DFT results

Formula  Space group  Case  Functional  Remark  ΔE vs. the undeformed cell [meV/atom]  Average in-plane stress (tensile positive) [GPa]
Cd2I3Cl3  C2  +3% biaxial strain in the (001) plane  PET-OMAD-S (machine-learned potential)  doubtful: it relaxed to a cell whose proportions differ from the given one's by over 8%  0.993  0.134
tetragonal perovskite BaPbO3  -  +2% biaxial strain in the (100) plane  optPBE-vdW  -  6.209  3.097